Calculated properties

* MgSc2Ni [P4/mmm]: PBEsol ΔHf -0.28 eV atom⁻¹
* TiPt4 [I4/m]: optB88-vdW (remark: doubtful: it includes the strain energy of another functional's geometry) ΔHf -0.61 eV atom⁻¹
* TaBF8 [P-1]: r2SCAN+rVV10 ΔHf -3.29 eV atom⁻¹
* TaNi4Au [F-43m]: r²SCAN ΔHf -0.24 eV atom⁻¹
* C13H13AgN2O2S [P-1]: r2SCAN+rVV10 ΔHf -0.11 eV atom⁻¹
* Mn2Fe2Co [R3m]: r²SCAN ΔHf 0.03 eV atom⁻¹
* CaMgPb [Pnma]: r²SCAN ΔHf -0.58 eV atom⁻¹
* Cu4Mg3TeO8 [C2/m]: HSE06 ΔHf -1.51 eV atom⁻¹